r2SCAN predicts that orthorhombic ZnSiAsP (I212121, orthorhombic) has a √⟨u²⟩ per Cartesian component for Zn at 0 K of 0.046 Å, a √⟨u²⟩ per Cartesian component for Si at 0 K of 0.047 Å, a √⟨u²⟩ per Cartesian component for As at 0 K of 0.039 Å and a √⟨u²⟩ per Cartesian component for P at 0 K of 0.047 Å.
r2SCAN predicts that orthorhombic Fe2La2S5 (Cmc21, orthorhombic) has a √⟨u²⟩ per Cartesian component for La at 0 K of 0.036 Å, a √⟨u²⟩ per Cartesian component for Fe at 0 K of 0.051 Å and a √⟨u²⟩ per Cartesian component for S at 0 K of 0.053 Å.
r2SCAN predicts that cubic Al4Pt13Y6 (Im-3m, cubic) has a √⟨u²⟩ per Cartesian component for Y at 0 K of 0.039 Å, a √⟨u²⟩ per Cartesian component for Pt at 0 K of 0.031 Å and a √⟨u²⟩ per Cartesian component for Al at 0 K of 0.050 Å.
r2SCAN+U gives tetragonal VInMgO4 (P4122, tetragonal) a √⟨u²⟩ per Cartesian component for Mg at 0 K of 0.049 Å, a √⟨u²⟩ per Cartesian component for In at 0 K of 0.033 Å, a √⟨u²⟩ per Cartesian component for V at 0 K of 0.037 Å and a √⟨u²⟩ per Cartesian component for O at 0 K of 0.053 Å.
r2SCAN+rVV10 predicts that monoclinic NbTe2 (C2/m) has a √⟨u²⟩ per Cartesian component for Nb at 0 K of 0.038 Å and a √⟨u²⟩ per Cartesian component for Te at 0 K of 0.037 Å.
r2SCAN+rVV10 predicts that tetragonal CuLaSb2 (P4/nmm, tetragonal) has a √⟨u²⟩ per Cartesian component for La at 0 K of 0.036 Å, a √⟨u²⟩ per Cartesian component for Cu at 0 K of 0.054 Å and a √⟨u²⟩ per Cartesian component for Sb at 0 K of 0.039 Å.
r2SCAN+U predicts that cubic CrBa2SbO6 (Fm-3m, cubic) has a √⟨u²⟩ per Cartesian component for Ba at 0 K of 0.033 Å, a √⟨u²⟩ per Cartesian component for Cr at 0 K of 0.036 Å, a √⟨u²⟩ per Cartesian component for Sb at 0 K of 0.027 Å and a √⟨u²⟩ per Cartesian component for O at 0 K of 0.057 Å.
r2SCAN predicts that rhombohedral Al7Ag2Y3 (R-3m, rhombohedral) has a √⟨u²⟩ per Cartesian component for Y at 0 K of 0.039 Å, a √⟨u²⟩ per Cartesian component for Ag at 0 K of 0.041 Å and a √⟨u²⟩ per Cartesian component for Al at 0 K of 0.052 Å.
r2SCAN+rVV10 gives cubic ordered Ba0.25Sr0.75Te (Pm-3m, cubic) a √⟨u²⟩ per Cartesian component for Ba at 0 K of 0.039 Å, a √⟨u²⟩ per Cartesian component for Sr at 0 K of 0.047 Å and a √⟨u²⟩ per Cartesian component for Te at 0 K of 0.042 Å.
r2SCAN predicts that hexagonal SrCa4P3O12F (P63, hexagonal) has a √⟨u²⟩ per Cartesian component for Sr at 0 K of 0.039 Å, a √⟨u²⟩ per Cartesian component for Ca at 0 K of 0.049 Å, a √⟨u²⟩ per Cartesian component for P at 0 K of 0.040 Å, a √⟨u²⟩ per Cartesian component for O at 0 K of 0.060 Å and a √⟨u²⟩ per Cartesian component for F at 0 K of 0.069 Å.
r2SCAN predicts that tetragonal MnMgGe (P4/nmm, tetragonal) has a √⟨u²⟩ per Cartesian component for Mg at 0 K of 0.062 Å, a √⟨u²⟩ per Cartesian component for Mn at 0 K of 0.044 Å and a √⟨u²⟩ per Cartesian component for Ge at 0 K of 0.042 Å.
r2SCAN gives orthorhombic yttrium fluoride (Cmcm, orthorhombic) a √⟨u²⟩ per Cartesian component for Y at 0 K of 0.035 Å and a √⟨u²⟩ per Cartesian component for F at 0 K of 0.058 Å.
r2SCAN predicts that tetragonal La2SeSF2 (P4mm, tetragonal) has a √⟨u²⟩ per Cartesian component for La at 0 K of 0.035 Å, a √⟨u²⟩ per Cartesian component for Se at 0 K of 0.040 Å, a √⟨u²⟩ per Cartesian component for S at 0 K of 0.053 Å and a √⟨u²⟩ per Cartesian component for F at 0 K of 0.063 Å.
r2SCAN predicts that tetragonal FeZr2 (I4/mcm, tetragonal) has a √⟨u²⟩ per Cartesian component for Zr at 0 K of 0.041 Å and a √⟨u²⟩ per Cartesian component for Fe at 0 K of 0.047 Å.
r2SCAN+U+rVV10 predicts that Co(NO3)2·2H2O (P21/c) has a √⟨u²⟩ per Cartesian component for Co at 0 K of 0.046 Å, a √⟨u²⟩ per Cartesian component for N at 0 K of 0.056 Å, a √⟨u²⟩ per Cartesian component for H at 0 K of 0.153 Å and a √⟨u²⟩ per Cartesian component for O at 0 K of 0.069 Å.
r2SCAN predicts that cubic ordered GaAs0.875P0.125 (F-43m, cubic) has a √⟨u²⟩ per Cartesian component for Ga at 0 K of 0.043 Å, a √⟨u²⟩ per Cartesian component for As at 0 K of 0.040 Å and a √⟨u²⟩ per Cartesian component for P at 0 K of 0.047 Å.
r2SCAN+rVV10 gives tetragonal PdRb2I2Br4 (I4/mmm, tetragonal) a √⟨u²⟩ per Cartesian component for Rb at 0 K of 0.066 Å, a √⟨u²⟩ per Cartesian component for Pd at 0 K of 0.042 Å, a √⟨u²⟩ per Cartesian component for I at 0 K of 0.050 Å and a √⟨u²⟩ per Cartesian component for Br at 0 K of 0.056 Å.
r2SCAN gives B19 IrW (Pmma, orthorhombic) a √⟨u²⟩ per Cartesian component for W at 0 K of 0.026 Å and a √⟨u²⟩ per Cartesian component for Ir at 0 K of 0.025 Å.
r2SCAN predicts that tetragonal Zn4Tm8Ba5O21 (I4/m, tetragonal) has a √⟨u²⟩ per Cartesian component for Ba at 0 K of 0.036 Å, a √⟨u²⟩ per Cartesian component for Tm at 0 K of 0.029 Å, a √⟨u²⟩ per Cartesian component for Zn at 0 K of 0.039 Å and a √⟨u²⟩ per Cartesian component for O at 0 K of 0.057 Å.
r2SCAN+U predicts that mullite-type Mn2NdO5 has a √⟨u²⟩ per Cartesian component for Nd at 0 K of 0.030 Å, a √⟨u²⟩ per Cartesian component for Mn at 0 K of 0.035 Å and a √⟨u²⟩ per Cartesian component for O at 0 K of 0.052 Å.
r2SCAN predicts that trigonal Al2CaC2 (P-3m1, trigonal) has a √⟨u²⟩ per Cartesian component for Ca at 0 K of 0.046 Å, a √⟨u²⟩ per Cartesian component for Al at 0 K of 0.044 Å and a √⟨u²⟩ per Cartesian component for C at 0 K of 0.054 Å.
r2SCAN predicts that monoclinic SnKPS4 (P21/c, monoclinic) has a √⟨u²⟩ per Cartesian component for K at 0 K of 0.078 Å, a √⟨u²⟩ per Cartesian component for Sn at 0 K of 0.048 Å, a √⟨u²⟩ per Cartesian component for P at 0 K of 0.052 Å and a √⟨u²⟩ per Cartesian component for S at 0 K of 0.064 Å.
r2SCAN+rVV10 predicts that triclinic ordered BaSe1.5S0.5 (P1, triclinic) has a √⟨u²⟩ per Cartesian component for Ba at 0 K of 0.042 Å, a √⟨u²⟩ per Cartesian component for Se at 0 K of 0.049 Å and a √⟨u²⟩ per Cartesian component for S at 0 K of 0.061 Å.
r2SCAN+rVV10 gives monoclinic ZrMnSe3 (P21/m, monoclinic) a √⟨u²⟩ per Cartesian component for Mn at 0 K of 0.052 Å, a √⟨u²⟩ per Cartesian component for Zr at 0 K of 0.041 Å and a √⟨u²⟩ per Cartesian component for Se at 0 K of 0.043 Å.
r2SCAN predicts that monoclinic Cr2NiS4 (C2/m, monoclinic) has a √⟨u²⟩ per Cartesian component for Ni at 0 K of 0.046 Å, a √⟨u²⟩ per Cartesian component for Cr at 0 K of 0.042 Å and a √⟨u²⟩ per Cartesian component for S at 0 K of 0.047 Å.
r2SCAN gives aluminum arsenide a √⟨u²⟩ per Cartesian component for Al at 0 K of 0.051 Å and a √⟨u²⟩ per Cartesian component for As at 0 K of 0.041 Å.
r2SCAN+U gives triclinic C8H8N2Na2O14U (P-1, triclinic) a √⟨u²⟩ per Cartesian component for Na at 0 K of 0.072 Å, a √⟨u²⟩ per Cartesian component for U at 0 K of 0.032 Å, a √⟨u²⟩ per Cartesian component for C at 0 K of 0.056 Å, a √⟨u²⟩ per Cartesian component for O at 0 K of 0.073 Å, a √⟨u²⟩ per Cartesian component for N at 0 K of 0.056 Å and a √⟨u²⟩ per Cartesian component for H at 0 K of 0.152 Å.
r2SCAN+rVV10 predicts that 1T-cobalt ditelluride has a √⟨u²⟩ per Cartesian component for Co at 0 K of 0.043 Å and a √⟨u²⟩ per Cartesian component for Te at 0 K of 0.038 Å.
r2SCAN gives YMgNi4 (F-43m) a √⟨u²⟩ per Cartesian component for Y at 0 K of 0.038 Å, a √⟨u²⟩ per Cartesian component for Mg at 0 K of 0.057 Å and a √⟨u²⟩ per Cartesian component for Ni at 0 K of 0.042 Å.
r2SCAN+U predicts that hexagonal KFeH2P2O6 (P63mc, hexagonal) has a √⟨u²⟩ per Cartesian component for K at 0 K of 0.065 Å, a √⟨u²⟩ per Cartesian component for Fe at 0 K of 0.042 Å, a √⟨u²⟩ per Cartesian component for H at 0 K of 0.128 Å, a √⟨u²⟩ per Cartesian component for P at 0 K of 0.044 Å and a √⟨u²⟩ per Cartesian component for O at 0 K of 0.067 Å.
r2SCAN+U predicts that monoclinic BaFe2P4O14 (C2/c, monoclinic) has a √⟨u²⟩ per Cartesian component for Ba at 0 K of 0.044 Å, a √⟨u²⟩ per Cartesian component for Fe at 0 K of 0.040 Å, a √⟨u²⟩ per Cartesian component for P at 0 K of 0.040 Å and a √⟨u²⟩ per Cartesian component for O at 0 K of 0.059 Å.
r2SCAN gives Ca2ZnMoO6 (R3) a √⟨u²⟩ per Cartesian component for Ca at 0 K of 0.051 Å, a √⟨u²⟩ per Cartesian component for Zn at 0 K of 0.042 Å, a √⟨u²⟩ per Cartesian component for Mo at 0 K of 0.033 Å and a √⟨u²⟩ per Cartesian component for O at 0 K of 0.059 Å.